Within r2SCAN+rVV10, Na2TcI6 (space group R-3) is found to have an electron effective mass for density of states calculations of 4.2 mₑ, a 300 K effective density of conduction-band states N_C of 2.2e+20 cm^-3, a gap to the next-higher conduction band in the same spin channel of 0.02 eV, a hole eff. mass of 0.99 mₑ, a hole DOS mass m_dh of 1.1 mₑ and a valence-band effective DOS at 300 K of 2.8e+19 cm^-3.
rutile zinc fluoride (space group #136) was studied in vdW-DF-cx, where its calculated smallest valence-to-conduction band separation at the same k-point equals 3.57 eV. In experiments on ZnF2 (P42/mnm), the band gap is 7.0 eV.